First-principles data

formula; symmetry; method; result
lithium lanthanum bismuth iodide LiLa₂BiI₆; Cm, #8; r2SCAN+D4; "cell volume V 1588 Å³; number of formula units Z 4"
ordered Hf₀.₇₅Zr₂.₂₅O; R32, #155; r2SCAN meta-GGA; "volume of the unit cell (hexagonal axes, 48 atoms) 851.5 Å³; volume per atom 17.74 Å³"
samarium erbium gold antimonide Sm₂ErAu₃Sb₄; I4̄2d, #122; r2SCAN meta-GGA; volume of the conventional unit cell (Z = 4) 983.6 Å³
Ca-Y-Li compound CaY₆Li; P6̄m2, #187; DFT (PBEsol); cell volume (8 atoms) 246.0 Å³
sulvanite Cu3NbTe4; P-43m; DFT-LDA; volume of the unit cell (Z = 1) 192.9 Å³
Zn₄KSb₃O₁₂; R3, #146; r2SCAN meta-GGA; volume of the unit cell (hexagonal axes, Z = 3) 751.2 Å³
Zr2AuAl3; R-3m; GAM; conventional cell volume (hexagonal axes, Z = 3) 319.0 Å³
GaBAs₂; P3m1, #156; DFT (PBEsol); "unit cell volume 71.68 Å³; number of atoms in the cell 4"